[DFT-r2SCAN] rhombohedral NaAg2RhF6 (R-3, rhombohedral): energy above hull (E_hull) = 0.0 meV/atom, cohesive energy = 3.59 eV/atom, D_calc = 5.64 g/cm^3
[DFT-r2SCAN] monoclinic NdTm3S6 (P21/m, monoclinic): Nd 5d electron count per atom (filled states) = 1.8, Tm 5d electron count per atom (filled states) = 1.8, S 3p electron count per atom (filled states) = 4.7, VBM-referenced center of mass of the occupied S 3p partial DOS = -2.25 eV